Calculated properties

Compound, Space group, Method, Unit cell volume [Å³], Number of formula units Z
Cu2In2SSe3, C2, DFT-PBEsol, 371.0, 2
cubic LiNbIrAl, F-43m, DFT-PBEsol, 228.1, 4